Computed values

Pd6Zn2P (P-62m); r2SCAN meta-GGA; states at the Fermi level 0.41 per eV per atom
CaAgBi (P6_3mc), silver self-interstitial (Ag_i), defect formation energy minimized over growth conditions; r2SCAN+rVV10 with HSE06 band edges; formation energy with Fermi level in mid gap 1.44 eV
CaSiAs2 (I-42d); r2SCAN meta-GGA; volume 24.1 Å³/atom
rubidium fluoroborate (Pnma), (001) slab, F termination above F and Rb, from the bulk band edges; HSE06 hybrid DFT; surface ionization energy 10.50 eV
V3Sn contact on CdZnTe2(110); r2SCAN meta-GGA; interface energy 1.16 J/m²
Ag2GaCrF8 (Cmmm); r2SCAN with spin–orbit coupling; magnetic anisotropy constant 0.056 MJ/m³; magnetic anisotropy energy 0.059 meV per magnetic atom; magnetic anisotropy field 0.68 T; magnetic hardness parameter 1.28; bound on the energy product 8 kJ/m³; spin magnetisation 0.21 T
BaMg2As2(0001) on a La2O2Te(101) substrate; r2SCAN+rVV10 with HSE06 band edges; valence offset (film less substrate) 0.43 eV; conduction offset (film less substrate) -0.61 eV
Rb3InS3 (C2/m); r2SCAN+rVV10; electron density of states mass 0.35 m_e; effective density of conduction states at 300 K 5.2e+18 per cm³; distance to the next conduction band 1.22 eV; hole mass 6.9 m_e; hole density of states mass 6.1 m_e; effective density of valence states at 300 K 3.7e+20 per cm³
TaCoRu2 (P4/mmm); r2SCAN meta-GGA; mean Bader basin volume (Ta) 12.3 Å³; mean Bader basin volume (Co) 11.6 Å³; mean Bader basin volume (Ru) 15.6 Å³
Hf4O (Fdd2); r2SCAN meta-GGA; mean Bader charge (Hf) 0.38 e; mean Bader charge (O) -1.51 e
Nb6CoGa2 (P-62m); r2SCAN meta-GGA; permittivity at 633 nm (ε1) 2.3; permittivity at 633 nm (ε2) 27
V2MnRu (Fm-3m); r2SCAN meta-GGA; colour CIELAB (L*) 81; colour CIELAB (a*) -1; colour CIELAB (b*) 5; colour CIELAB (C*) 5
amorphous In16As7Se55Te22; r2SCAN+rVV10 (remark: a learned potential made the glass; this method failed its lab check; its conductivities tend to be low); Allen-Feldman thermal conductivity at 300 K 0.151 W/(m K); thermal diffusivity at 300 K 0.115 mm²/s
La2CoSi (R3m); r2SCAN meta-GGA; lattice constant a 4.084 Å; lattice constant c 23.33 Å
Pm-3m KMgF3(110) on Fd-3m CoAl2O4(110), fit 2; r2SCAN+rVV10 with HSE06 band edges; valence offset (film less substrate) -4.55 eV; conduction offset (film less substrate) 0.159 eV
Hg3MgSeTe3 (Pmm2); SOGGA; bulk modulus 43 GPa
scheelite-type SrZnF4, sulfur on the fluorine site (S_F); r2SCAN with HSE06 band edges (remark: further charges may be stable); zero phonon line (electron capture at charge 0) 3.87 eV; relaxation energy (electron capture at charge 0) 1.70 eV; mean phonon energy (electron capture at charge 0) 34 meV; lower bound on the Huang Rhys factor (electron capture at charge 0) 50.6; classical barrier to nonradiative capture (electron capture at charge 0) 0.70 eV; emission peak if radiative (electron capture at charge 0) 2.18 eV
RbLa2CuSe4 (Cmcm); r2SCAN+rVV10; volume 29.0 Å³/atom
LiAgSn2Se4 (Fmm2); HSE06 hybrid DFT; calculated band gap 0.00 eV
NiGeO2 (P1); Boltzmann equation in the hybrid HSE06; share of the lattice thermal conductivity that is tunnelling between modes at 300 K by the Boltzmann equation in HSE06 7.00 %; mean width of the phonons, as a share of their frequency, at 300 K by the Boltzmann equation in HSE06 3.20 %
RhAsS (P2_13); r2SCAN+rVV10; calculated least direct gap 1.77 eV
YFe3Co2 (P6/mmm); r2SCAN meta-GGA; calculated band gap 0.00 eV
CaSiF6 (R-3); r2SCAN meta-GGA; energy above hull 0.0 meV/atom; cohesive energy 5.27 eV/atom; density 2.80 g/cm³ [measured: CaSiF6 (phase not stated): density 2.662 g/cm³ (290.7 K)]
BaV3O8 (P-1); r2SCAN+U; rms displacement at 298 K (Ba, a) 0.112 Å; rms displacement at 298 K (Ba, b) 0.113 Å; rms displacement at 298 K (Ba, c) 0.136 Å; rms displacement at 298 K (V, a) 0.077 Å; rms displacement at 298 K (V, b) 0.077 Å
a-Ga19Ge28Se53 (at.%); r2SCAN+rVV10 (remark: a learned potential made the glass; this method failed its lab check; its conductivities tend to be low); Allen-Feldman thermal conductivity at 300 K 0.222 W/(m K); thermal diffusivity at 300 K 0.148 mm²/s
Sr2LaGa11O20 (Cm); r2SCAN meta-GGA; elastic constant (C44) 69.3 GPa; elastic constant (C55) 62.5 GPa; elastic constant (C66) 31.7 GPa; elastic constant (C15) 3.9 GPa; elastic constant (C25) 10.1 GPa; elastic constant (C35) -1.0 GPa
Nb2CrMn3Ir6 (C2/m); DFT (PBEsol) (remark: doubtful); magnetic moment 0.34 μB/atom
BiMg2O2(PO4) (Cmcm), (010) slab, 2 O termination above P; r2SCAN meta-GGA; surface energy 1.28 J/m2
HfTaN (P3m1); r2SCAN meta-GGA; bulk modulus 245 GPa
CdInAlS4 (I-4); HSE06 hybrid DFT; calculated band gap 3.17 eV [measured: CdInAlS4 (hexagonal): band gap 3.2 eV]
Cu3Ir (I4/mmm); HSEsol (remark: without LO-TO splitting); highest zone-center phonon 242 cm-1
Pd5SbSe2 (I4/mmm); r2SCAN+rVV10 (remark: metallic, and in good metals electrons carry most of the heat); longitudinal sound speed 2.80 km/s; transverse sound speed 1.39 km/s; mean sound speed 1.56 km/s; Debye temperature 176 K; minimum lattice thermal conductivity 0.45 W/(m K)